First-principles data

VMg₄O₅ in I4/m, no. 87
functional: HSE06
remark: not the ground state
net spin moment: 0.30 μ_B/atom

SrLaAsS in R3m, +5.4% shear strain between [11-20] and [0001]
functional: vdW-DF-cx
strain energy per atom: 12.17 meV per atom
shear stress σ_s: 2.530 GPa

AlAsO₄ in P3₁21, no. 152
functional: r²SCAN
temperature coefficient of the conduction band edge at 300 K (fixed lattice): -0.54 meV/K
zero-point renormalization of the conduction band minimum at fixed lattice parameters: -259 meV
CBM renormalization at 300 K without thermal expansion: -360 meV

C₇H₁₃NO₈ in P2₁, no. 4
functional: r²SCAN
r2SCAN band gap without spin-orbit coupling: 4.86 eV

GaGdO₃ in R3̄c, no. 167
functional: r²SCAN
remark: has imaginary modes; without LO-TO splitting
top zone-centre optical mode: 727 cm⁻¹

Sr₂GeO₄ in Ama2, no. 40
functional: r2SCAN+D3(BJ)
computed VBM–CBM gap: 4.01 eV

alphaII-VO₅P
functional: r2SCAN+rVV10
formation enthalpy: -2.48 eV per atom
experimental value: VO5P (phase not stated): formation enthalpy -1658.5 kJ/mol (298 K)

Sn₂Cd₃S₂Te₃ in R3m, no. 160
functional: MVS
computed VBM–CBM gap: 0.00 eV